First-principles data

formula & space group & system & method & heat of formation [eV per atom] \\
\hline
Ba$_{2}$Sr$_{2}$Pt$_{2}$AuZn & P3m1, no. 156 & 4 + 4 superlattice & r2SCAN meta-GGA & -0.6 \\
IrTa9S20 & P-1 & - & r2SCAN+rVV10 & -1.1 \\
Y$_{2}$MgAs$_{2}$Te & P4/nmm, no. 129 & - & r2SCAN meta-GGA & -1.5 \\
Fe2P2O7 & P21/c & - & GGA-PBEsol & -1.8 \\